{"formula": "orthorhombic Hf2AuNi", "sg": "Amm2, no. 38", "xc": "DFT-PBEsol", "lowest ω_opt(Γ) (< 0 if imaginary) [cm-1]": 78.97}
{"formula": "hexagonal La2O3", "sg": "P-3m1", "case": "Ge on La's site next to interstitial O", "xc": "DFT-r2SCAN", "transition level ε(+2/+3) measured from the VBM [eV]": -0.09, "transition level ε(+1/+2) measured from the VBM [eV]": 0.12, "transition level ε(-1/+1) measured from the VBM [eV]": 0.93}
{"formula": "monoclinic NiMnS4", "sg": "C2/m, no. 12", "case": "T/K = 600", "xc": "r²SCAN+rVV10", "remark": "metallic, and in good metals electrons carry most of the heat; the lattice part leaves out scattering by electrons, so may be too high", "κ_lat [W m-1 K-1]": 17, "isotope-pure lattice thermal conductivity (LTC) [W m-1 K-1]": 17, "lattice thermal conductivity including grain-boundary scattering (100 nm grains) [W m-1 K-1]": 12, "phonon thermal diffusivity Dph [mm²/s]": 7.1, "volumetric specific heat at constant volume [MJ/(m³ K)]": 2.32, "heat-capacity-weighted anharmonic linewidth (% of frequency)": 1.0}
{"formula": "tetragonal ThNI", "sg": "P4/nmm, no. 129", "case": "T/K = 600", "xc": "r²SCAN+rVV10", "κph ∥ a [W m-1 K-1]": 5.8, "b-direction phonon thermal conductivity kph [W m-1 K-1]": 5.8, "κL along c [W m-1 K-1]": 0.53}